Calculated properties

At the DFT-r2SCAN level, tetragonal Mg<sub>2</sub>RhZn<sub>6</sub> in P4<sub>2</sub>/mnm shows an interband ε2 (3 eV) of 14 and an interband ε2 (5 eV) of 4.6.
According to DFT-r2SCAN, monoclinic ordered Cd<sub>0.8</sub>Zn<sub>0.2</sub>S<sub>0.2</sub>Te<sub>0.2</sub>Se<sub>0.6</sub> in C2 has a hole mass (harmonic mean over directions) of 0.274 m_e and an energy of mixing from Cd4ZnSTe4 and Cd4ZnSSe4 in the Imm2 structure of 5.613 meV/atom.
According to DFT-r2SCAN, monoclinic BaFeTeO<sub>6</sub> in C2 has a net magnetic moment of 0.00 μB/atom.
At the DFT-r2SCAN level, Rh-site Fe in A15 Cr<sub>3</sub>Rh (1 in every 8 substituted) (remark: doubtful: the cells may be in different spin or electronic states, so their differences needn't come from the stated change) shows a substitution energy of -4.79 eV.
According to DFT-r2SCAN, rock-salt ScS in Fm-3m has a strongest Raman line efficiency of 0 ×10⁻⁹ per cm per sr and a total Raman efficiency of 0 ×10⁻⁹ per cm per sr.
According to r²SCAN+rVV10, orthorhombic K<sub>4</sub>SnSe<sub>4</sub> in Pnma has a distance to the next valence band of 0.00 eV.
According to HSE03, monoclinic V<sub>3</sub>C<sub>2</sub>N in C2/m has a theoretical band gap of 0.00 eV.
At the DFT-r2SCAN level, orthorhombic La<sub>3</sub>IrAu in Cmcm shows a wavelength (dip in reflectance) of 430 nm and a reflectance (dip in reflectance) of 31 %.
At the DFT-r2SCAN level, orthorhombic Ti<sub>3</sub>CSe in Cmcm shows an electron phonon coupling lambda of 0.36, a three lowest branches share of lambda of 25 %, a superconducting temperature of 0.18 K, a superconducting temperature anisotropic of 0.20 K, a superconducting temperature by McMillan's formula of 0.21 K and a superconducting temperature by Allen and Dynes formula of 0.21 K.
At the DFT-r2SCAN level, a (010) slab of MAB phase manganese aluminium boride in Cmmm shows a surface energy of 1.92 J/m2.
According to rVV10, a sheet of RhPoAt in C2/m (2 layers) has a cleavage energy of 0.49 J/m2.
According to DFT-HSE06, monoclinic InSn<sub>3</sub>C<sub>3</sub>N in Pm has a formation energy of 0.61 eV/atom.
At the DD-RSH-CAM with spin-orbit coupling level, orthorhombic La<sub>3</sub>GaSe<sub>6</sub> in Cmc2<sub>1</sub> shows a theoretical band gap of 2.78 eV.
According to DFT-r2SCAN, tetragonal indium(III) nitride in P4<sub>2</sub>/mnm (-1.5% biaxial strain parallel to (001)) has a theoretical band gap of 0.17 eV. Experimentally, unstrained InN (P63mc) has a band gap of 0.69 eV.
At the DFT-PBEsol level, Sc3GeS2 in P-3m1 shows a formation energy of -1.62 eV/atom.
According to DFT-r2SCAN, monoclinic BaCa<sub>2</sub>F<sub>6</sub> in C2/m has an elastic constant (C11) of 63.3 GPa, an elastic constant (C12) of 26.0 GPa, an elastic constant (C13) of 33.3 GPa, an elastic constant (C22) of 91.9 GPa, an elastic constant (C23) of 14.5 GPa and an elastic constant (C33) of 62.9 GPa.
At the PET-OMat-S (machine-learned potential) level, monoclinic Fe<sub>2</sub>Co<sub>3</sub>Pd<sub>4</sub> in C2/m shows a formation energy of 0.01 eV/atom.
According to vdW-DF3-opt1, tetragonal MgPt<sub>5</sub>Ag<sub>2</sub> in I4/mmm (remark: doubtful: it includes the strain energy of another functional's geometry) has a formation energy of -0.28 eV/atom.
At the r²SCAN+U level, a (102) slab of monoclinic MoTeO<sub>6</sub> in P2<sub>1</sub> shows a surface ionization energy of 8.41 eV.
At the PET-MAD-S 1.6+D3(BJ) (machine-learned potential) level, Te-site I (site 2 of 3) in triclinic ordered MoS<sub>0.5</sub>Se<sub>0.75</sub>Te<sub>0.75</sub> in P1 (1 in every 6 substituted) shows a substitution energy of 0.49 eV.
According to DFT (LDA), Sc2RuIr in P4/mmm has a volume of 15.6 Å³/atom.
According to DFT-r2SCAN, a (110) slab of orthorhombic La<sub>2</sub>Ni<sub>3</sub> in Cmce (half a plane of Ni termination above LaNi) has a tensile surface stress averaged over directions of 2.0 N/m.
At the DFT-r2SCAN level, orthorhombic Ni<sub>5</sub>PtAl<sub>6</sub> in Cmmm shows an elastic constant (C11) of 316 GPa, an elastic constant (C12) of 67.5 GPa, an elastic constant (C13) of 159 GPa, an elastic constant (C22) of 318 GPa, an elastic constant (C23) of 158 GPa and an elastic constant (C33) of 225 GPa.
At the DFT-r2SCAN level, orthorhombic SrCaPtAg in Amm2 shows a theoretical band gap with spin-orbit coupling of 0.00 eV.
According to r²SCAN shifted to the HSE06 gap, La2MgIrO6 in P21/c has a refractive index at long wavelengths of 2.50, an electronic permittivity of 6.23, a refractive index at 589 nm of 0.96, a birefringence at long wavelengths of 0.191, a birefringence at 589 nm of 0.660 and an onset of direct absorption at 1 per μm of 1.44 eV.
According to DFT-r2SCAN, monoclinic Ca<sub>2</sub>LaCu<sub>4</sub>Ga<sub>2</sub> in C2/m has a formation energy of -0.32 eV/atom.
At the DFT-r2SCAN level, Co3Ni in I4/mmm shows a net magnetic moment of 1.56 μB/atom.
According to DFT-r2SCAN, orthorhombic Zr<sub>3</sub>Al<sub>5</sub> in Cmcm has a states at the Fermi level per eV per atom of its element (Zr 4d) of 0.60 and a states at the Fermi level per eV per atom of its element (Al 3p) of 0.14.
At the r²SCAN+rVV10 level, C6H4N2O7 in P21 shows a hole mass (along a) of 3.4 m_e and a hole mass (along b) of 8.6 m_e.
According to DFT-r2SCAN, rhombohedral SrZrN<sub>2</sub> in R-3m has an electron Frohlich coupling of 0.875, an electron polaron binding of 57 meV, an electron polaron mass of 0.34 m_e, a hole Frohlich coupling of 1.13, a hole polaron binding of 73 meV and a hole polaron mass of 0.67 m_e.
According to r²SCAN+rVV10, fcc gold(111) with a hexagonal lanthanum(0001) overlayer has a work of separation of 3.07 J/m², a shortest distance across of 2.94 Å and a contact potential of -1.89 eV.
According to DFT-r2SCAN, NbFeRuSn in F-43m has a reflectance (450 nm) of 54 %, a reflectance (550 nm) of 50 %, a reflectance (633 nm) of 53 % and a reflectance (650 nm) of 53 %.